CrV5F24 (space group P-1) by PBE0 -> volume of the unit cell (30 atoms) 437.7 Å³, volume per atom 14.59 Å³
BaTi2HfO6 (space group P4/mmm) by PBE -> unit-cell volume 121.2 Å³, number of formula units Z 1
PbHgSe2 (space group P-4m2) by PBEsol+D3(BJ) -> volume of the unit cell (Z = 1) 130.7 Å³
barium titanium borate (space group P-31c) by r2SCAN+rVV10 -> conventional cell volume (Z = 2) 238.8 Å³